DFT results

Q: What does r2SCAN with spin–orbit coupling give for electrons in diamond (C)?
A: The Seebeck coefficient (1e+18 cm⁻³ doping, 600 K) is -646 uV/K, the Seebeck coefficient (1e+19 cm⁻³ doping, 600 K) is -448 uV/K, the Seebeck coefficient (1e+20 cm⁻³ doping, 600 K) is -254 uV/K and the Seebeck coefficient (1e+21 cm⁻³ doping, 600 K) is -93 uV/K.

Task: estimate the r2SCAN with spin–orbit coupling result for electrons in HgZnS2 in Cm.
Answer: Seebeck coefficient (1e+18 cm⁻³ doping, 600 K) -317 uV/K, Seebeck coefficient (1e+19 cm⁻³ doping, 600 K) -143 uV/K and Seebeck coefficient (1e+20 cm⁻³ doping, 600 K) -47 uV/K